Calculated properties

[GGA-PBEsol] half-Heusler ScNiSb (F-43m, #216): cell volume = 219.9 Å³, number of atoms in the cell = 12
[GGA-PBEsol] V3In (Pm-3n): cell volume = 117.9 Å³, number of atoms in the cell = 8
[rVV10] Zr4Ti4Ag3Au (I4mm, #107): cell volume (Z = 2) = 468.5 Å³, volume per atom = 19.52 Å³
[r²SCAN] oP10-chromium tetraboride: cell volume = 72.90 Å³, number of formula units Z = 2, volume per atom = 7.290 Å³